First-principles data

Calculations on CoCu (Pm-3m) with GGA-PBEsol yield a density of states within about 0.2 eV of the Fermi level of 0.834 states/eV per atom, a mean Fermi velocity of 3.231 10⁵ m/s, a spin polarisation near the Fermi level of -69.61 %, an elastic constant C11 of 196.1 GPa, an elastic constant C12 of 200.7 GPa and an elastic constant C44 of 171.2 GPa.
With GGA-PBEsol, we obtain for InAg₃ (P6₃/mmc) a density of states within about 0.2 eV of the Fermi level of 0.297 states/eV per atom.
Calculations on the (110) surface of ZrPtIn (F-43m) (4.5 Å film) with GGA-PBEsol yield a density of states within about 0.2 eV of the Fermi level of 1.208 states/eV per atom.
With mBEEF, we obtain for Sc3Rh2 (P-3m1) a density of states within about 0.2 eV of the Fermi level of 0.736 states/eV per atom.
With optB86b-vdW, we obtain for ZnRhLa (P-62m) a density of states within about 0.2 eV of the Fermi level of 0.509 states/eV per atom.
With vdW-DF3-opt2, we obtain for PbRhSc₃Y₃Si (P-6) ((0001) plane strained biaxially by -3.6%, remaining dimensions unchanged) (remark: doubtful: the average over energy may be far from the value at the Fermi level itself, and can even change the other way) a density of states within about 0.2 eV of the Fermi level of 1.015 states/eV per atom.
With DFT-LDA, we obtain for W₂MoSe₃Te₃ (P3m1) a density of states within about 0.2 eV of the Fermi level of 0.377 states/eV per atom.
With GGA-PBEsol, we obtain for PbMn₃ (P6₃/mmc) a density of states within about 0.2 eV of the Fermi level of 1.340 states/eV per atom, a spin polarisation near the Fermi level of 37.88 %, a shear modulus (Hill average) of 58.34 GPa, a Young's modulus (Hill average) of 152.7 GPa, an elastic constant C11 of 189.7 GPa and an elastic constant C12 of 88.28 GPa.
With WC, we obtain for AlCuPtIr (F-43m) a density of states within about 0.2 eV of the Fermi level of 0.367 states/eV per atom and a mean Fermi velocity of 5.981 10⁵ m/s.
With r2SCAN+D3(BJ), we obtain for SnCuAg (P-6m2) a density of states within about 0.2 eV of the Fermi level of 0.261 states/eV per atom and a mean Fermi velocity of 10.13 10⁵ m/s.
Calculations on L11 AgPd (R-3m) with HSE yield a density of states within about 0.2 eV of the Fermi level of 0.343 states/eV per atom and a mean Fermi velocity of 8.242 10⁵ m/s.
Calculations on IrRu7 (Fm-3m) (on the lattice of IrPt7) with GGA-PBEsol yield a density of states within about 0.2 eV of the Fermi level of 1.146 states/eV per atom.